{"compound": "Ba4Ta2O9", "space_group": "P321", "system": "temperature: 100", "method": "r2SCAN meta-GGA", "lattice thermal conductivity along [001] at 100 K obtained by solving the BTE with r2SCAN force constants [W/(m·K)]": 4.27}